| Compound | Space group | Method | Result |
|---|---|---|---|
| TiAsTe | Immm, orthorhombic | r2SCAN meta-GGA | distance to the convex hull 14 meV per atom; atomization energy per atom 4.03 eV per atom; Fermi-level density of states 0.12 per eV per atom; γ_band 0.81 mJ/(mol K²); ρ_calc 6.83 g cm⁻³; DFT+SOC formation energy -0.753 eV per atom |
| Ti₂CrAg | P4/mmm, tetragonal | r2SCAN meta-GGA | distance to the convex hull 76 meV per atom; atomization energy per atom 3.89 eV per atom; Fermi-level density of states 0.62 per eV per atom; γ_band 5.88 mJ/(mol K²); ρ_calc 6.60 g cm⁻³ |
| Ca₂CuNiN₂ | Pmmm, orthorhombic | r2SCAN meta-GGA | distance to the convex hull 2 meV per atom; atomization energy per atom 4.42 eV per atom; Fermi-level density of states 0.22 per eV per atom; γ_band 3.18 mJ/(mol K²); ρ_calc 4.29 g cm⁻³ |
| Sc₃Co₄Al | Pmmm, orthorhombic | r2SCAN meta-GGA | distance to the convex hull 49 meV per atom; atomization energy per atom 4.63 eV per atom; Fermi-level density of states 0.30 per eV per atom; γ_band 5.68 mJ/(mol K²); ρ_calc 5.74 g cm⁻³ |